DFT results

With SevenNet-0 (machine-learned potential), we obtain for face-centered cubic tungsten a unit cell volume of 66.13 Å³ and a number of atoms in the cell of 4.

With GFN1-xTB (tight binding), we obtain for orthorhombic Al3BP4 (space group Pmm2, no. 25) a volume of the unit cell (8 atoms) of 151.8 Å³.

Calculations on orthorhombic Ag2GeHgS2Se2 (space group Fmm2, no. 42) with DFT-PBEsol yield a unit cell volume (Z = 4) of 770.5 Å³.

Calculations on In2Al3AsP4 (space group R3m) with DFT-PBEsol yield a unit-cell volume (hexagonal axes) of 684.0 Å³, a number of atoms in the cell of 30 and a volume per atom of 22.80 Å³.